Sc$_{2}$Mn$_{2}$Ni$_{3}$Ru (Fmmm); HSE06 (remark: another spin order may be lower); M$_{tot}$ 10.10 μB per formula unit
GeSiTe$_{3}$ (P2$_{1}$/c); r2SCAN+rVV10; total spin moment 0.00 μB per formula unit
Cs$_{2}$PbW$_{3}$O$_{12}$ (P$\bar{3}$c1); r²SCAN; net moment per formula unit 0.00 μB
PbMn2SeTe2 (P3m1); HSE06 (remark: not the ground state); M$_{tot}$ 10.00 μB per formula unit
scheelite-type LiYbF$_{4}$; r²SCAN; total spin moment 1.00 μB per formula unit
Ru2Si3 (I4/mmm); r²SCAN (remark: another spin order may be lower); magnetic moment per formula unit 1.27 μB
AuVCl6 (P-1); r2SCAN+U+rVV10 (remark: the magnetic order is undecided); total magnetic moment per formula unit 1.00 μB
Y$_{2}$Co$_{3}$P$_{4}$ (P$\bar{4}$m2); r²SCAN (remark: the magnetic order is undecided); magnetic moment 0.70 μB/formula unit
Y$_{3}$Mg$_{4}$Ru$_{2}$ (I4/mmm); PBEsol; magnetic moment per formula unit 0.00 μB
La$_{2}$SCl$_{2}$ (R$\bar{3}$m); r2SCAN+rVV10; magnetic moment 0.00 μB/formula unit
MnPtP (P4/nmm); WC (remark: another spin order may be lower); magnetic moment 2.04 μB/formula unit
Cr$_{3}$Ta$_{8}$O$_{24}$ (P2/m); r2SCAN+U (remark: the magnetic order is undecided); magnetic moment 2.94 μB per formula unit
TlCaBr$_{2}$Cl (Amm2); r2SCAN+rVV10; net magnetic moment 0.00 μB per formula unit
C15b MgCu$_{4}$Sn; r²SCAN; magnetic moment per formula unit 0.00 μB
Ti$_{4}$Cu$_{8}$In$_{3}$Al (Pm$\bar{3}$m); r²SCAN; total magnetic moment 0.00 μB per formula unit
HfAu2 (I4/mmm); HSE06+D3; total magnetic moment per formula unit 0.19 μB
CdP$_{2}$ (I4$_{1}$22); r2SCAN+rVV10; total spin moment 0.00 μB per formula unit
AgPtAuO$_{2}$ (P2/m); r²SCAN (remark: the magnetic order is undecided); total magnetic moment 0.13 μB per formula unit
Ba$_{3}$Fe$_{2}$O$_{5}$Br$_{2}$ (I2$_{1}$3); r2SCAN+U; net moment 0.00 μB/formula unit
YCoAl$_{9}$ (P6$_{3}$/mmc); PBE; net moment 0.00 μB/formula unit
Co$_{2}$O$_{2}$(TeO$_{3}$) (C2/c); r2SCAN+rVV10; total spin moment 0.00 μB/formula unit
AcOsN$_{2}$ (P4/mmm); PBEsol; net moment per formula unit 0.00 μB
Zn$_{5}$O$_{4}$ (P$\bar{4}$m2); r²SCAN; net moment 0.00 μB/formula unit
Pt5NiAs (P4/mmm); PBEsol; total magnetic moment 0.00 μB per formula unit
usovite (Ba$_{2}$CaMgAl$_{2}$F$_{14}$); r²SCAN; total spin moment 0.00 μB per formula unit
AgRh$_{3}$Ni$_{3}$Pt$_{2}$ (Cm); HSE06 (remark: another spin order may be lower); total spin moment per formula unit 7.56 μB
Fe$_{2}$Ni$_{2}$OsIr$_{7}$ (Cmm2); PBEsol (remark: another spin order may be lower); net magnetic moment 5.13 μB per formula unit
Pt2O3 (Cmmm); r²SCAN; total magnetic moment per formula unit 0.00 μB
SrCa$_{3}$S$_{4}$ (C2/m); HSEsol; total magnetic moment per formula unit 0.00 μB
Y$_{4}$Pb$_{2}$C (I4/mmm); r²SCAN; magnetic moment 0.00 μB per formula unit
BaTi(AsO$_{4}$)$_{2}$ (C2/m); r2SCANh; magnetic moment 0.00 μB per formula unit
V$_{7}$FeO$_{12}$ (Cm); PBE+U (remark: another spin order may be lower); magnetic moment 17.0 μB/formula unit